r²SCAN predicts that γ′-TiCo3 ((110) biaxial strain, ε = -1.5%) (remark: doubtful) has a magnetization M of 0.7 μ_B/atom.

HSE06 gives Mg2MnSe3 [Imm2] (spins up-up-down) a magnetization M of 0.3 μ_B/atom.

r²SCAN+SOC predicts that YVNi4 [F-43m] (remark: not the ground state) has a magnetization M of 0.4 μ_B/atom.

r²SCAN predicts that K2NaCl3 [P-3m1, no. 164] has a magnetization M of 0.0 μ_B/atom.

r²SCAN predicts that NiAsP [Cc, no. 9] has a magnetization M of 0.0 μ_B/atom.

PBEsol gives Mn7Ge [Fm-3m] (remark: doubtful) a magnetization M of 0.9 μ_B/atom.

WC gives CdMoF6 [R-3] (-1.6% biaxial strain in the (0001) plane) a magnetization M of 0.2 μ_B/atom.

r²SCAN predicts that Zr2VAgN [P4/mmm, no. 123] has a magnetization M of 0.0 μ_B/atom.

r²SCAN+rVV10 gives C10H14CuN4O12 [P-1, no. 2] a magnetization M of 0.0 μ_B/atom.

PBEsol gives a sheet of NpI3 a magnetization M of 1.0 μ_B/atom.

r²SCAN+rVV10 predicts that CaSnN2 [I41/amd, no. 141] has a magnetization M of 0.0 μ_B/atom.

PBEsol gives CrMnSb2O8 [Cmmm, no. 65] (shear strain of +2.25% between the [010] and [100] directions) a magnetization M of 0.6 μ_B/atom.

vdW-DF-cx predicts that SbSe4I [C2/m, no. 12] has a magnetization M of 0.0 μ_B/atom.

HSE06+D3 gives zinc blende AlN a magnetization M of 0.0 μ_B/atom.

r²SCAN predicts that CoNi4Cu5 [C2/m, no. 12] has a magnetization M of 0.4 μ_B/atom.

r²SCAN gives NaBC4N4 [Fd-3m, no. 227] a magnetization M of 0.0 μ_B/atom.

r²SCAN+U predicts that CoSnO3 [R3c, no. 161] has a magnetization M of 0.0 μ_B/atom.

PBEsol predicts that BaSr2NiO4 [C2/c, no. 15] has a magnetization M of 0.2 μ_B/atom.

r²SCAN+rVV10 gives Tl2Si4O9 [P63/m, no. 176] a magnetization M of 0.0 μ_B/atom.

r²SCAN predicts that Li4Mg4Ge3Se12 [Pc, no. 7] has a magnetization M of 0.0 μ_B/atom.

r²SCAN gives ScTi4Fe5 [P4/mmm, no. 123] a magnetization M of 0.0 μ_B/atom.

r²SCAN+rVV10 gives La6RhTe2 [P-62m] a magnetization M of 0.1 μ_B/atom.

r²SCAN gives Ti36N43 [R3, no. 146] a magnetization M of 0.0 μ_B/atom.

r²SCAN+U predicts that α-Ni2P2O7 [P21/c] (remark: the magnetic order is undecided) has a magnetization M of 0.1 μ_B/atom.

r²SCAN gives LiCoRuO4 [Imma] a magnetization M of 0.1 μ_B/atom.

r²SCAN predicts that AgPu2O8 [C2/m, no. 12] has a magnetization M of 0.0 μ_B/atom.

HSE06 gives Li2BeSiS4 [I-4] a magnetization M of 0.0 μ_B/atom.

r²SCAN+rVV10 predicts that Ca2Bi10O17 [P1, no. 1] has a magnetization M of 0.0 μ_B/atom.

r²SCAN predicts that VMn4Al3 [P4/mmm, no. 123] has a magnetization M of 1.4 μ_B/atom.

r²SCAN+U gives Ba2CoSbO6 [I4/mmm] a magnetization M of 0.0 μ_B/atom.

rVV10+SOC predicts that MnFeTe2 [P-4m2] has a magnetization M of 0.9 μ_B/atom.

r²SCAN+U gives lanthanum orthoferrite (LaFeO3) a magnetization M of 0.0 μ_B/atom. In the lab, it shows a saturation moment per atom of 0.0088 μB (orthorhombic perovskite, single crystal, in a saturating field, weak ferromagnetic moment of canted antiferromagnet, bulk).